* Fe₈Co₂Ga(20-1) slab (C2/m, monoclinic): r²SCAN surface energy per unit area 2.3 J/m^2
* Y₂ScCu₃(101) slab (P4/mmm, tetragonal), film 9.6 angstroms in thickness: SevenNet-l3i5 (machine-learned potential) surface energy per unit area 1.1 J/m^2
* CsVCl₆(110) slab (F-43m, cubic), film 14.2 angstroms in thickness: SevenNet-l3i5 (machine-learned potential) surface energy per unit area 0.0 J/m^2
* SrPt₂As₂(010) slab (P2₁/c, monoclinic), film 4.5 angstroms in thickness: PBEsol surface energy per unit area 0.7 J/m^2